DFT results

Q: What does BEEF-vdW give for Ga2Ru (No. 70)?
A: The volume of the conventional unit cell is 351.6 Å³, the number of atoms in the cell is 24 and the volume per atom is 14.65 Å³.

Task: estimate the DFT-r2SCAN result for Ag4Au7Zn (No. 2).
Answer: conventional cell volume (Z = 1) 214.1 Å³

Q: What does SevenNet-0 (machine-learned potential) give for delta1-MoN?
A: The volume of the unit cell is 20.52 Å³ and the number of formula units Z is 1.

Task: estimate the DFT-r2SCAN result for NbO8VY2 (No. 82).
Answer: unit cell volume (24 atoms) 291.1 Å³

Q: What does AM05 give for zinc-blende BeS (F-43m)?
A: The unit cell volume is 114.0 Å³ and the number of atoms in the cell is 8.

Q: What does r²SCAN+rVV10 give for Cu3AlAs2 (Cm)?
A: The cell volume (Z = 26) is 2565 Å³.

Task: estimate the r²SCAN+rVV10 result for W(NH3)O3 (Pc).
Answer: unit cell volume 150.7 Å³ and number of atoms in the cell 16

Q: What does RPBE give for Heusler Ru2TiSn (Fm-3m)?
A: The volume of the unit cell is 253.9 Å³, the number of formula units Z is 4 and the volume per atom is 15.87 Å³.

Task: estimate the DFT-r2SCAN result for GaO3Sc (No. 12).
Answer: unit cell volume 235.6 Å³ and number of atoms in the cell 20

Q: What does PW91 give for AsIn2P (No. 115)?
A: The volume of the unit cell is 111.0 Å³ and the number of formula units Z is 1.

Task: estimate the DFT-r2SCAN result for CuIn2Sn2 (No. 100).
Answer: unit cell volume 235.1 Å³ and number of formula units Z 2

Task: estimate the PET-OMAD-S (machine-learned potential) result for NaCl-type GaP.
Answer: unit cell volume (Z = 4) 131.8 Å³

Task: estimate the r²SCAN+rVV10 result for F18P2PbXe3 (No. 12).
Answer: conventional cell volume (Z = 4) 1519 Å³ and volume per atom 15.82 Å³

Q: What does PET-OMat-S (machine-learned potential) give for ilmenite NaBiO3 (R-3)?
A: The conventional cell volume (hexagonal axes, Z = 6) is 456.1 Å³.

Q: What does DFT-r2SCAN give for Ag5Cu (No. 12)?
A: The volume of the unit cell (Z = 2) is 196.4 Å³ and the volume per atom is 16.37 Å³.

Q: What does r²SCAN+rVV10 give for Mo3Te3Se (R-3)?
A: The unit-cell volume (hexagonal axes, 42 atoms) is 1042 Å³ and the volume per atom is 24.80 Å³.

Q: What does HISS give for La3RuZn2 (No. 123)?
A: The volume of the unit cell is 154.0 Å³ and the number of formula units Z is 1.

Q: What does DFT-r2SCAN give for Hf4InC2As (P-6m2)?
A: The unit cell volume (Z = 1) is 133.8 Å³.

Q: What does DFT-r2SCAN give for CuS3SbSr (No. 11)?
A: The volume of the unit cell (12 atoms) is 274.9 Å³.

Q: What does rSCAN give for Cd2MgSTe2 (No. 119)?
A: The conventional cell volume (12 atoms) is 374.1 Å³.

Q: What does PET-MAD-S 1.6 (machine-learned potential) give for C2SiW (No. 115)?
A: The unit cell volume is 46.38 Å³, the number of atoms in the cell is 4 and the volume per atom is 11.59 Å³.

Q: What does PET-OMat-S (machine-learned potential) give for Al2As5Ga2In (No. 119)?
A: The unit cell volume is 495.9 Å³ and the number of atoms in the cell is 20.

Q: What does DFT-r2SCAN give for CdCu4S7Si2 (No. 5)?
A: The unit cell volume (Z = 2) is 513.9 Å³.

Task: estimate the SCAN+rVV10 result for Ag4PdSr (No. 187).
Answer: unit cell volume (Z = 1) 121.9 Å³

Q: What does PET-OMat-S (machine-learned potential) give for MoWO6 (P4mm)?
A: The unit-cell volume (8 atoms) is 114.4 Å³ and the volume per atom is 14.29 Å³.

Q: What does DFT-r2SCAN give for InGaAl4P6 (P3m1)?
A: The volume of the conventional unit cell is 255.9 Å³ and the number of atoms in the cell is 12.

Task: estimate the vdW-DF-cx result for CsPbI2Br (Pnma).
Answer: unit cell volume 884.4 Å³ and number of atoms in the cell 20

Task: estimate the HSE12 result for CGaTi3 (No. 63).
Answer: unit cell volume 276.5 Å³ and number of formula units Z 4

Task: estimate the r²SCAN+rVV10 result for AuSbI4 (C2/c).
Answer: volume of the conventional unit cell (Z = 4) 1091 Å³

Q: What does DFT-r2SCAN give for Th5Ge3 (P63/mcm)?
A: The unit cell volume is 444.8 Å³ and the number of atoms in the cell is 16.

Task: estimate the DFT-r2SCAN result for Al6CdGa3Hg3Ir8Pd3 (No. 25).
Answer: volume of the unit cell 363.4 Å³ and number of formula units Z 1

Q: What does r²SCAN+U give for Cr3Li4Ni3O16Te2 (No. 8)?
A: The volume of the conventional unit cell (56 atoms) is 565.0 Å³ and the volume per atom is 10.09 Å³.